First-principles data

We ran DFT (r2SCAN) on ScHfN2 in P63/mmc and found that its mass per unit volume is 9.11 g/cc, its energy above the convex hull of competing phases is 20 meV per atom, its energy of cohesion is 7.11 eV atom⁻¹ and its density of states at the Fermi level is 0.17 per eV per atom.
We ran hybrid DFT (HSE06) on Pb3Hg2Zn3S8 in P3m1 and found that its mass per unit volume is 5.775 g/cc, its nearest-neighbor distance averaged over all atoms is 2.512 angstrom, its lattice constant a is 4.037 angstrom, its c-axis length is 30.06 angstrom and its ⟨d⟩ from the Pb site to its 4 NNs is 2.849 angstrom.
We ran r²SCAN+rVV10 on Sn2Nb2O5 in P-1 and found that its mass per unit volume is 5.69 g/cc, its energy above the convex hull of competing phases is 63 meV per atom, its energy of cohesion is 6.08 eV atom⁻¹ and its density of states at the Fermi level is 0.06 per eV per atom.
We ran DFT (r2SCAN) on LaAlZrO5 in C2 and found that its mass per unit volume is 6.08 g/cc and its energy above the convex hull of competing phases is 68 meV per atom.
When KCuO2 in P4/mbm is calculated with r²SCAN+U, the mass per unit volume is 4.01 g/cc and the energy above the convex hull of competing phases is 59 meV per atom.
When YCo2Al2 in I4/mmm is calculated with DFT (r2SCAN), the mass per unit volume is 5.36 g/cc.
We ran DFT-PBEsol on Ti3NbRu2 in P4/mmm and found that its mass per unit volume is 8.081 g/cc, its nearest-neighbor distance averaged over all atoms is 2.664 angstrom, its lattice constant a is 3.054 angstrom, its c-axis length is 9.663 angstrom and its ⟨d⟩ from the Ru site to its 13 NNs is 2.799 angstrom.
We ran rev-vdW-DF2 on Sb3Te in Cmcm and found that its mass per unit volume is 6.53 g/cc and its density of states at the Fermi level is 0.51 per eV per atom.
We ran DFT (r2SCAN) on SrMgPt4Sn2 in R-3m and found that its mass per unit volume is 11.62 g/cc, its nearest-neighbor distance averaged over all atoms is 2.716 angstrom, its lattice constant a is 4.508 angstrom, its c-axis length is 27.53 angstrom and its average distance from the Pt site to its first coordination shell is 2.867 angstrom.
We ran r²SCAN+rVV10 on TcCCl7 in Cc and found that its mass per unit volume is 2.75 g/cc, its energy above the convex hull of competing phases is 42 meV per atom and its energy of cohesion is 3.29 eV atom⁻¹.
When amorphous tin gallium zinc oxide (Ga/(Sn+Ga+Zn) = 0.33, Zn/(Sn+Ga+Zn) = 0.27) is calculated with r²SCAN+rVV10 (remark: a learned potential made the glass), the mass density ρm is 5.872 g/cc, the modulus of elasticity in tension is 115.352 GPa, the mean cationic coordination number ⟨CN⟩ is 5.000, the bond length (mean) is 1.995 angstrom and the energy of formation ΔEf is -1.786 eV atom⁻¹.
When amorphous Si52B48 oxynitride with 10% N is calculated with r²SCAN+rVV10 (remark: a learned potential made the glass), the mass density ρm is 2.051 g/cc, the modulus of elasticity in tension is 44.568 GPa, the mean cationic coordination number ⟨CN⟩ is 3.468, the bond length (mean) is 1.531 angstrom and the energy of formation ΔEf is -2.542 eV atom⁻¹.
We ran DFT (r2SCAN) on Zr3C2H in P-3m1 (NSP calculation) and found that its mass per unit volume is 6.37 g/cc and its energy of cohesion is 6.60 eV atom⁻¹.
When Pd3InSn3Bi in Pmm2 (at 4.5 GPa) is calculated with DFT-PBEsol, the mass per unit volume is 10.06 g/cc, the nearest-neighbor distance averaged over all atoms is 2.743 angstrom and the average distance from the Pd site to its first coordination shell is 2.846 angstrom.
We ran DFT (r2SCAN) on BaIrIn6 in Immm and found that its mass per unit volume is 7.79 g/cc, its energy above the convex hull of competing phases is 68 meV per atom, its energy of cohesion is 3.31 eV atom⁻¹ and its density of states at the Fermi level is 0.48 per eV per atom.
We ran r²SCAN+rVV10 on CsNaY3(O2)F9 in P1 and found that its mass per unit volume is 4.29 g/cc, its energy above the convex hull of competing phases is 86 meV per atom and its energy of cohesion is 5.53 eV atom⁻¹.
When FeF3 in P222_1 is calculated with r²SCAN+U, the mass per unit volume is 4.25 g/cc and the energy above the convex hull of competing phases is 123 meV per atom. When FeF3 (hexagonal) is measured, the density is 3.52 g/cm³.
We ran r²SCAN+rVV10 on amorphous tin zinc zirconium indium oxide (Zn/(Sn+Zn+Zr+In) = 0.29, Zr/(Sn+Zn+Zr+In) = 0.11, In/(Sn+Zn+Zr+In) = 0.09) (remark: a learned potential made the glass) and found that its dens. is 6.24 g/cc.
When amorphous Se-S-Sb (34 at.% S and 15 at.% Sb, balance Se) is calculated with r²SCAN+rVV10 (remark: a learned potential made the glass), the dens. is 3.97 g/cc.
We ran DFT (r2SCAN) on TaCo6Ga in Fm-3m and found that its mass per unit volume is 10.55 g/cc, its energy above the convex hull of competing phases is 220 meV per atom, its energy of cohesion is 4.86 eV atom⁻¹ and its density of states at the Fermi level is 0.64 per eV per atom.
We ran r²SCAN+rVV10 on CuCoCr2Te6 in Pmm2 and found that its mass per unit volume is 6.73 g/cc, its energy above the convex hull of competing phases is 27 meV per atom, its energy of cohesion is 3.47 eV atom⁻¹ and its density of states at the Fermi level is 0.35 per eV per atom.
We ran DFT (r2SCAN) on Ti2NbMo in Immm and found that its mass per unit volume is 7.04 g/cc, its energy above the convex hull of competing phases is 15 meV per atom, its energy of cohesion is 5.41 eV atom⁻¹ and its density of states at the Fermi level is 1.13 per eV per atom.
When SmAu4Si2 in Cmmm is calculated with DFT (r2SCAN), the mass per unit volume is 12.78 g/cc, the energy above the convex hull of competing phases is -22 meV per atom and the density of states at the Fermi level is 0.29 per eV per atom.
We ran DFT (r2SCAN) on VSe2I2 in C2/m and found that its mass per unit volume is 4.88 g/cc, its energy above the convex hull of competing phases is 50 meV per atom and its energy of cohesion is 2.96 eV atom⁻¹.
When Pd9ZnSb2 in P4/mmm is calculated with DFT-PBEsol, the mass per unit volume is 11.45 g/cc and the density of states at the Fermi level is 0.30 per eV per atom.
When Al3BN2Sb2 in P3m1 is calculated with DFT (r2SCAN), the mass per unit volume is 4.521 g/cc, the nearest-neighbor distance averaged over all atoms is 1.963 angstrom, the lattice constant a is 3.232 angstrom, the c-axis length is 14.75 angstrom and the average distance from the Sb site to its first coordination shell is 2.719 angstrom.
We ran r²SCAN+rVV10 on Ni4AlPSe4 in P4/n and found that its mass per unit volume is 5.37 g/cc, its energy above the convex hull of competing phases is 218 meV per atom and its energy of cohesion is 4.13 eV atom⁻¹.
When AgInSe2 in R-3m is calculated with DFT (r2SCAN), the mass per unit volume is 7.00 g/cc. Experiment gives AgInSe2 (chalcopyrite, I-42d) a density of 5.81 g/cm³ (X-ray).
When HfNb2In in P4/mmm is calculated with DFT (r2SCAN), the mass per unit volume is 10.18 g/cc, the nearest-neighbor distance averaged over all atoms is 2.902 angstrom, the lattice constant a is 4.105 angstrom, the c-axis length is 4.637 angstrom and the ⟨d⟩ from the Nb site to its 12 NNs is 3.032 angstrom.
We ran DFT-PBEsol on LiCaYF6 in P3 and found that its mass per unit volume is 4.080 g/cc, its nearest-neighbor distance averaged over all atoms is 2.176 angstrom, its lattice constant a is 5.726 angstrom, its c-axis length is 3.583 angstrom and its ⟨d⟩ from the Li site to its 6 NNs is 2.154 angstrom.
When Y6CN2 in C2/m is calculated with DFT (r2SCAN), the mass per unit volume is 4.89 g/cc, the energy above the convex hull of competing phases is 51 meV per atom, the energy of cohesion is 5.62 eV atom⁻¹ and the density of states at the Fermi level is 0.56 per eV per atom.
We ran DFT (r2SCAN) on Pd2AgAu3In3 in P-62m and found that its mass per unit volume is 12.8 g/cc.